Computed values

Compound & Space group & Method & Result \\
\hline
Na2CaSiO4 & Pc & PBEsol & highest longitudinal piezoelectric stress constant 0.90 C m⁻²; highest longitudinal piezoelectric charge constant 19.7 pC/N; piezoelectric voltage coefficient g33 along the direction of its maximum 246.2 mV m/N; maximum shear piezoelectric coefficient 26.7 pC/N; hydrostatic piezoelectric coefficient dh 2.3 pC/N; maximum thickness-extensional electromechanical coupling k_t² 14.2 % \\
CeO6Zr2 & Pca2_1, orthorhombic & PBEsol & highest longitudinal piezoelectric stress constant 0.74 C m⁻²; highest longitudinal piezoelectric charge constant 1.4 pC/N; piezoelectric voltage coefficient g33 along the direction of its maximum 4.6 mV m/N; maximum shear piezoelectric coefficient 4.8 pC/N; hydrostatic piezoelectric coefficient dh 3.6 pC/N; maximum thickness-extensional electromechanical coupling k_t² 0.5 % \\
CeLaO6Ta & P321, trigonal & r²SCAN & highest longitudinal piezoelectric stress constant 0.74 C m⁻²; maximum effective transverse piezoelectric coefficient e31,f 1.58 C m⁻²; hydrostatic piezoelectric coefficient dh 0.0 pC/N \\
BaGa2O4 & I-4 & PBEsol & highest longitudinal piezoelectric stress constant 0.55 C m⁻²; highest longitudinal piezoelectric charge constant 11.2 pC/N; piezoelectric voltage coefficient g33 along the direction of its maximum 119.2 mV m/N; maximum shear piezoelectric coefficient 31.2 pC/N; hydrostatic piezoelectric coefficient dh 0.0 pC/N; maximum thickness-extensional electromechanical coupling k_t² 3.7 % \\
BiNaO8Te2 & C2, monoclinic & PBEsol & highest longitudinal piezoelectric stress constant 0.88 C m⁻²; highest longitudinal piezoelectric charge constant 13.7 pC/N; piezoelectric voltage coefficient g33 along the direction of its maximum 91.8 mV m/N; maximum shear piezoelectric coefficient 23.5 pC/N; hydrostatic piezoelectric coefficient dh 12.3 pC/N; maximum thickness-extensional electromechanical coupling k_t² 6.4 % \\
BeF4Sn & Pmn2_1, orthorhombic & PBEsol & highest longitudinal piezoelectric stress constant 0.80 C m⁻²; highest longitudinal piezoelectric charge constant 33.8 pC/N; piezoelectric voltage coefficient g33 along the direction of its maximum 397.4 mV m/N; maximum shear piezoelectric coefficient 68.4 pC/N; hydrostatic piezoelectric coefficient dh 31.2 pC/N; maximum thickness-extensional electromechanical coupling k_t² 30.6 % \\
BiLuMoO6 & Pca2_1, orthorhombic & r²SCAN & highest longitudinal piezoelectric stress constant 2.06 C m⁻²; highest longitudinal piezoelectric charge constant 15.9 pC/N; piezoelectric voltage coefficient g33 along the direction of its maximum 68.5 mV m/N; maximum shear piezoelectric coefficient 30.8 pC/N; hydrostatic piezoelectric coefficient dh 16.3 pC/N; maximum thickness-extensional electromechanical coupling k_t² 12.7 % \\
Cs2Mo3O9(SeO3) & P63 & r²SCAN & highest longitudinal piezoelectric stress constant 0.46 C m⁻²; highest longitudinal piezoelectric charge constant 18.5 pC/N; piezoelectric voltage coefficient g33 along the direction of its maximum 184.9 mV m/N; maximum shear piezoelectric coefficient 40.9 pC/N; hydrostatic piezoelectric coefficient dh 8.4 pC/N; maximum thickness-extensional electromechanical coupling k_t² 6.0 % \\